Q: What does r2SCAN+rVV10 with HSE06 band edges give for Te on the Cd site (Te_Cd) in cadmium(II) telluride (space group No. 181) (under the most favorable growth conditions for the defect)?
A: The charge-state +2 formation energy (EF at the VB maximum) is 0.69 eV, the charge-state 0 formation energy (EF at the VB maximum) is 1.29 eV, the charge-state -1 formation energy (EF at the VB maximum) is 2.20 eV and the charge-state -2 formation energy (EF at the VB maximum) is 3.29 eV.

Task: estimate the r2SCAN with HSE06 band edges result for Cu at an interstitial site (Cuᵢ) in paratellurite (tellurium(IV) oxide) (under the most favorable growth conditions for the defect).
Answer: charge-state +3 formation energy (EF at the VB maximum) -2.40 eV, charge-state +2 formation energy (EF at the VB maximum) -2.17 eV, charge-state +1 formation energy (EF at the VB maximum) -0.69 eV, charge-state 0 formation energy (EF at the VB maximum) 2.70 eV and charge-state -1 formation energy (EF at the VB maximum) 5.03 eV